First-principles data

Formula & Space group & Theory & Remark & Result \\
\hline
FeRuPd$_6$Ni$_4$ & C2/m & r2SCAN meta-GGA & - & unit cell volume (Z = 2) 320.7 Å³; volume per atom 13.36 Å³ \\
BaSnAs & P2$_1$/m & DFT (PBEsol) & doubtful: it relaxed to a cell whose proportions differ from the given one's by over 8% & unit cell volume 189.3 Å³; number of atoms in the cell 6 \\
Nb2PSe2 & R-3m & r2SCAN meta-GGA & - & unit cell volume (hexagonal axes) 305.7 Å³; number of formula units Z 3; volume per atom 20.38 Å³ \\
In$_3$PAsSb & Cm & PET-MAD-S 1.6 (machine-learned potential) & - & cell volume 353.1 Å³; number of atoms in the cell 12 \\
KCdHfF$_7$ & Cmcm & r2SCAN+rVV10 & - & unit cell volume (Z = 4) 617.2 Å³ \\
LiBaAl3N4 & P-1 & HSE06 hybrid DFT & - & unit cell volume (Z = 4) 431.3 Å³; volume per atom 11.98 Å³ \\
Rb$_4$MgF$_6$ & R-3c & r2SCAN+rVV10 & - & volume of the unit cell (hexagonal axes) 1208 Å³; number of formula units Z 6; volume per atom 18.31 Å³ \\
Sn$_6$CO & P312 & DFT (PBE) & - & volume of the unit cell 185.7 Å³; number of formula units Z 1 \\
FeNiAl2 & Fm-3m & r2SCAN meta-GGA & - & unit cell volume 189.4 Å³; number of formula units Z 4 \\
AlCl3 & Pm-3m & vdW-DF-cx & - & unit cell volume (Z = 1) 101.4 Å³; volume per atom 25.36 Å³ \\
CsTmCdTe$_3$ & Cmcm & HSEsol & - & cell volume (24 atoms) 865.9 Å³ \\
LaTiAgN & Cmcm & DFT (PBEsol) & - & unit cell volume 282.3 Å³; number of atoms in the cell 16 \\